DFT results

With r2SCAN shifted to the HSE06 gap + SOC, we obtain for Sr3PoSe2 [P-3m1] a computed onset above band gap of 0.83 eV, an onset of direct absorption at 10 per μm of 3.15 eV, a direct absorption at 589 nm of 0.00 per μm and an efficiency of an ideal solar cell 0.5 μm thick by direct absorption of 10.0 %. Calculations on Zr5InGa2 [I4/mcm] with r2SCAN yield a resistivity times mean free path along worst axis of 28.2 ×10⁻¹⁶ Ω m² and a spin polarisation of current of 45 %. With r2SCAN, we obtain for strontium monoaluminate (SrAl2O4) [C2] (remark: signs depend on the cell's orientation) an ions' part of the Pockels coefficient (r43) of -1.10 pm/V, an ions' part of the Pockels coefficient (r22) of -1.14 pm/V, an ions' part of the Pockels coefficient (r32) of -0.74 pm/V, an ions' part of the Pockels coefficient (r12) of -0.61 pm/V, an ions' part of the Pockels coefficient (r41) of 0.44 pm/V and an ions' part of the Pockels coefficient (r63) of 0.34 pm/V. With r2SCAN, we obtain for Mg2GaPN4 [Pmn21] an electrons per atom (filled shells, N 2p) of 4.6 and a band centre from the valence band top (filled shells, N 2p) of -2.82 eV. With r2SCAN, we obtain for Rh2Zn2Si [P4/mbm] a unscreened plasma energy of free electrons of 4.97 eV, a least unscreened plasma energy over polarisations of 3.77 eV, a lowest plasmon of 15.05 eV, a sunlight absorbed by an opaque piece of 47 %, a daylight through a 10 nm film of 33 % and a width of hyperbolic range of 0.66 eV. With HSE06, we obtain for Si on V's site in AlVO4 [C2/m] a transition level above valence band (0/-1) of 1.53 eV and a transition level below conduction band (0/-1) of 2.34 eV. Calculations on a self-trapped electron in Tl3SbS3 [R3m] with r2SCAN+rVV10 (remark: no self-trapped carrier was found) yield a trapping energy of 0.00 eV. Calculations on PdTeBr2 [P-1] with r2SCAN+rVV10 yield an electron mass within layers of 0.60 m_e, an electron density of states mass of 1.1 m_e, an effective density of conduction states at 300 K of 3e+19 per cm³, a distance to the next conduction band of 0.02 eV, a hole mass of 1.1 m_e and a hole mass within layers of 1.0 m_e. With r2SCAN, we obtain for YMg6Cu6 [Immm] a field gradient Vzz (Y) of -1.55 ×10²¹ V/m² and a field gradient's asymmetry (Y) of 0.78. With r2SCAN, we obtain for CaMg2Al2 [I4/mmm] a wavelength (dip in reflectance) of 520 nm and a reflectance (dip in reflectance) of 51 %. With HSE06, we obtain for Na4MgGe2S6 [C2] a computed least direct gap of 3.63 eV and a computed band gap with spin-orbit coupling of 3.61 eV. Calculations on Cu2ZnO3 [P-3m1] with MACE-MPA-0 (machine-learned potential) yield a formation energy of -0.80 eV per atom. Calculations on sodium phosphanide (NaPH2) [C2/c] with r2SCAN yield a mean electron effective mass of 0.52 electron masses. With r2SCAN, we obtain for B2 TiTc a root mean square Fermi speed of 0.66 ×10⁶ m/s, a coupling weighted logarithmic mean phonon energy of 22 meV, a coupling weighted root mean square phonon energy of 24 meV, a lambda times mean square phonon energy of 260 meV², a phonon energy below which half of lambda lies of 22 meV and a highest phonon energy of 39 meV. Calculations on thorium nitride iodide (ThNI) [R-3m] with HSE06 yield a computed least direct gap of 2.87 eV. Calculations on bromine(I) fluoride (BrF) [P212121] with r2SCAN+rVV10 yield a mean Bader charge (Br) of 0.56 e and a mean Bader charge (F) of -0.56 e.